Simulation summary

compound  space group  system  theory  surface energy [J/m²]
cubic C1 Nb4 Ni2 (111) surface  Fd3̄m  spin-unpolarized  r2SCAN  2.61